{"formula": "Th3B2C3", "sg": "#10", "xc": "r2SCAN", "G-modulus [GPa]": 82, "elastic modulus [GPa]": 201}
{"formula": "ZrNb2Fe4Si", "sg": "#160", "xc": "PBEsol", "maximum local moment m_max [μ_B]": 1.55, "saturation magnetisation μ_0M_s [T]": 0.00, "Fermi-level spin polarization magnitude [%]": 0.00, "energy of the lowest non-ferromagnetic order relative to the ferromagnetic state [meV per magnetic atom]": -17}
{"formula": "CaBiVO5", "sg": "#61", "xc": "r2SCAN", "NN V–O separation [angstrom]": 1.68, "NN Bi–O separation [angstrom]": 2.11, "NN Ca–O separation [angstrom]": 2.37}
{"formula": "Y2Zn3Sn", "sg": "#69", "xc": "r2SCAN", "electronic density of states at the Fermi level N(E_F) [per eV per atom]": 0.55}
{"formula": "BaGa4O7", "sg": "Pmn21", "case": "electrons", "xc": "HSE06 with spin–orbit coupling", "absolute Seebeck coefficient S(T = 600 K) at doping level N = 1e+18 cm⁻³ [μV/K]": -452, "absolute Seebeck coefficient S(T = 600 K) at doping level N = 1e+19 cm⁻³ [μV/K]": -258, "absolute Seebeck coefficient S(T = 600 K) at doping level N = 1e+20 cm⁻³ [μV/K]": -97}
{"formula": "Ag(NH3)CN", "sg": "Pbcm", "xc": "r2SCAN+rVV10", "electron effective mass along a [m_0]": 0.44, "effective mass of electrons along the crystallographic c axis [m_0]": 0.51, "effective electron mass in the b direction [m_0]": 4.4}
{"formula": "Ba3Ga4Ge2", "sg": "#12", "xc": "r2SCAN", "interband imaginary permittivity ε″ at 0.5 eV": 26, "interband imaginary permittivity ε″ at 0.75 eV": 13, "interband imaginary permittivity ε″ at 1 eV": 13, "interband imaginary permittivity ε″ at 1.25 eV": 10, "interband imaginary permittivity ε″ at 1.5 eV": 11, "interband imaginary permittivity ε″ at 2 eV": 17}
{"formula": "La2Nb2O5S2", "sg": "#139", "xc": "r2SCAN", "total magnetic moment per atom [μB per atom]": 0.0}
{"formula": "RuGaAl", "sg": "I4mm", "case": "temperature: 300", "xc": "Boltzmann equation in PET-MAD, on a structure that the potential relaxed and DFT didn't", "mean LTC at 300 K (phonon Boltzmann equation, machine-learned force field) [W/(m·K)]": 11.66, "highest principal lattice thermal conductivity at 300 K from the Peierls–Boltzmann equation with a machine-learned force field [W/(m·K)]": 12.31, "lowest directional lattice thermal conductivity at 300 K from the Boltzmann transport equation with a machine-learning interatomic potential [W/(m·K)]": 10.36, "lattice thermal conductivity anisotropy ratio κ_max/κ_min at 300 K (BTE, machine-learned potential)": 1.19, "isotopically pure mean κ_L at 300 K (MLIP, BTE) [W/(m·K)]": 12.11, "mean relative phonon linewidth at 300 K (BTE, machine-learning potential) [%]": 0.89}
{"formula": "Na2TiSiS5", "sg": "#36", "xc": "HSE06", "calculated band gap E_g [eV]": 2.2}
{"formula": "MgHg2CdS4", "sg": "I-42m", "case": "at 300 K", "xc": "r2SCAN+rVV10", "phonon thermal conductivity in the a direction inside one 100 nm grain [W/(m·K)]": 0.93, "phonon thermal conductivity in the b direction inside one 100 nm grain [W/(m·K)]": 0.93, "c-axis lattice thermal conductivity of a single 100 nm grain [W/(m·K)]": 0.49}
{"formula": "MoTe2/GeH van der Waals heterostructure", "xc": "r2SCAN+rVV10 with HSE06 band edges", "remark": "this method failed a lab check: barrier for holes", "ΔE_v (GeH relative to MoTe2) [eV]": -0.0303}
{"formula": "Mg2ZnAl", "sg": "P21/m", "case": "P21/m order with 0% unlike pairs", "xc": "MACE-MPA-0 (machine-learned potential)", "cell volume per atom [Å³ per atom]": 19}
{"formula": "CdHfO3", "sg": "#63", "xc": "mBEEF", "formation energy per atom [eV/atom]": -2.7}
{"formula": "Y2Sc2CSn2", "sg": "#139", "xc": "PBEsol", "calculated band gap E_g [eV]": 0.0}
{"formula": "ZnH2Se2O8", "sg": "#14", "case": "hole carriers", "xc": "HSE06 with spin–orbit coupling", "remark": "The holes are so heavy that they may hop rather than move in bands, which the calculation assumes", "absolute Seebeck coefficient S(T = 300 K) at doping level N = 1e+18 cm⁻³ [μV/K]": 721, "absolute Seebeck coefficient S(T = 300 K) at doping level N = 1e+19 cm⁻³ [μV/K]": 523, "absolute Seebeck coefficient S(T = 300 K) at doping level N = 1e+20 cm⁻³ [μV/K]": 327, "absolute Seebeck coefficient S(T = 300 K) at doping level N = 1e+21 cm⁻³ [μV/K]": 148}